Simulation summary

When CaLi2GeO4 (I-42m) is calculated with DFT-r2SCAN, the rms atomic displacement of lithium per Cartesian direction at 298 K is 0.102 Å, the rms atomic displacement of calcium per Cartesian direction at 298 K is 0.089 Å, the rms atomic displacement of germanium per Cartesian direction at 298 K is 0.066 Å and the rms atomic displacement of oxygen per Cartesian direction at 298 K is 0.087 Å. When Sc2S2Te (Immm) is calculated with PET-OMAD-S (machine-learned potential) (remark: without LO-TO splitting), the highest optical phonon frequency at Γ is 323 cm^-1.